DFT results

r2SCAN+rVV10 gives Ti (10-10) deposited on CaZn2As2 (10-11) a shortest distance across of 2.48 Å and an interface dipole of 0.54 eV.

r2SCAN meta-GGA predicts that Si3Ge7 (space group R3m) (+1% biaxial strain in the (0001) plane) has a lowest optical phonon at the zone centre (negative if imaginary) of 52.19 cm⁻¹.

r2SCAN meta-GGA predicts that La2CoNi (space group Amm2, No. 38) has an elastic constant (C11) of 76.3 GPa, an elastic constant (C12) of 35.6 GPa, an elastic constant (C13) of 28.9 GPa, an elastic constant (C22) of 76.8 GPa, an elastic constant (C23) of 28.4 GPa and an elastic constant (C33) of 44.7 GPa.

r2SCAN+rVV10 gives a (100)-oriented surface of Hg2BeTe3 (space group Cmc2_1, No. 36) (top layer Hg, then Te) a tensile surface stress averaged over directions of 0.3 N/m.

r2SCAN meta-GGA gives the (01-13) surface of CaMg8Tc(CN2)10 (space group P-3m1) a surface energy of 0.64 J/m².

r2SCAN+rVV10 predicts that Ag2ZnSb (space group P2_1/c, No. 14) has a net magnetic moment of 0.00 μB per atom.

r2SCAN+U and HSE06 predicts that CuMg14NiO16 (space group P4/mmm, No. 123) has an electronic permittivity of 3.26, an ionic permittivity of 6.79, a refractive index of 1.80, a birefringence of 0.042, a reflectance below the gap of 0.082 and an electronic polarisability of 30.4 Å³ per formula unit.

r2SCAN meta-GGA gives CrMnFe2 (space group F-43m) a permittivity at 633 nm (ε1) of -4.4 and a permittivity at 633 nm (ε2) of 28.

HSE06 hybrid DFT predicts that PdAlO2 (space group P6_3/mmc, No. 194) (in the unit cell of PdGaO2) has a density of states within about 0.2 eV of the Fermi level of 0.085 states/eV per atom.

HSE06 hybrid DFT gives Ta4P4TeSe3 (space group C2, No. 5) a formation energy of -0.71 eV per atom.

HSE12s predicts that Ta5Co (space group C2/m, No. 12) has a calculated band gap of 0.00 eV.

r2SCAN+rVV10 with HSE06 band edges gives a native nitrogen interstitial in La4N2Se3 (space group C2/c, No. 15) (remark: further charges may be stable) a zero phonon line (hole capture at charge 0) of 1.32 eV, a relaxation energy (hole capture at charge 0) of 0.93 eV, a mean phonon energy (hole capture at charge 0) of 50 meV and a classical barrier to nonradiative capture (hole capture at charge 0) of 0.04 eV.

r2SCAN+rVV10 gives a (100)-oriented surface of KCuSnTe2 (space group Pnma, No. 62) a surface energy of 0.23 J/m².

EAM (force field) predicts that Co3Pt6Ni2Pd (space group P-1, No. 2) has a shear modulus (Hill average) of 65.58 GPa, a Young's modulus (Hill average) of 180.1 GPa, a highest zone-centre vibration of the computed cell of 239.9 cm⁻¹, a Poisson's ratio (Hill average) of 0.373, a longitudinal speed of sound in a polycrystal of 4.435 km/s and a transverse speed of sound in a polycrystal of 1.994 km/s.

r2SCAN meta-GGA gives RuSb12O20 (space group I23, No. 197) a volume of 15.2 Å³ per atom.

DFT (PBEsol) predicts that MgScTiCSn (space group Pmmm) has a formation energy of -0.51 eV per atom.

r2SCAN+rVV10 predicts that GeSe2F5 (space group C2/m, No. 12) has a states at the Fermi level per eV per atom of its element (Ge 4s) of 0.00, a states at the Fermi level per eV per atom of its element (Ge 4p) of 0.001, a states at the Fermi level per eV per atom of its element (Se 4p) of 0.45 and a states at the Fermi level per eV per atom of its element (F 2p) of 0.007.

r2SCAN+DMFT at 600 K with U = 6.6 eV and a fixed double counting predicts that Co2Pd3Zn4 (space group I4/mmm, No. 139) (u: 6.6, double counting: fixed, bands: r2scan, kelvin: 600) has a magnetic ions' share of the states at the poorer edge of the gap by DMFT, taken as 0 if there is no gap or a wide band sets it of 0.00 %.

rVV10 predicts that C4F12P2 (space group P-1, No. 2) (pressure: 0.5 GPa) has a calculated smallest direct gap of 4.024 eV.

Boltzmann equation in r2SCAN, with Ag's mass set to 300 gives AgInGeSe4 (space group I-4, No. 82) (temperature: 300, mass of: Ag, mass: 300.0) a share of the lattice thermal conductivity that is tunnelling between modes at 300 K by the Boltzmann equation in r2SCAN, with one element's mass changed of 4.50 %, a share of the heat-carrying phonons' scattering that is by four-phonon collisions at 300 K by the Boltzmann equation in r2SCAN, with one element's mass changed of 16.4 %, a free path beyond which half of the heat is carried at 300 K by the Boltzmann equation in r2SCAN, with one element's mass changed of 72.0 nm, a lattice thermal conductivity along a at 300 K by the Boltzmann equation in r2SCAN, with one element's mass changed of 1.27 W/(m K), a lattice thermal conductivity along b at 300 K by the Boltzmann equation in r2SCAN, with one element's mass changed of 1.27 W/(m K) and a lattice thermal conductivity along c at 300 K by the Boltzmann equation in r2SCAN, with one element's mass changed of 1.21 W/(m K).

r2SCAN+rVV10 shifted to the HSE06 gap predicts that α-UO2(OH)2 has a refractive index at long wavelengths of 1.94, an electronic permittivity of 3.77, a refractive index at 589 nm of 1.98, a birefringence at long wavelengths of 0.185, a birefringence at 589 nm of 0.175 and a Abbe number of 31. In the lab, UO2(OH)2 (β, Pbca) shows a refractive index of 1.745 (at 589 nm, middle principal value).

r2SCAN meta-GGA gives CaLaRh4Sn2 (space group P-6m2, No. 187) an electrons per atom (filled shells, Sn 5s) of 1.4, a band centre from the Fermi level (filled shells, Sn 5s) of -8.04 eV, an electrons per atom (filled shells, Sn 5p) of 2.7 and a band centre from the Fermi level (filled shells, Sn 5p) of -3.28 eV.

r2SCAN meta-GGA gives RhTaO4 (space group P2/c, No. 13) a volume of 11.0 Å³ per atom.

HSE06 hybrid DFT gives TlHg2UCl6 (space group Fm-3m, No. 225) a sizes of the largest moments within atomic spheres (U) of 1.07 μB.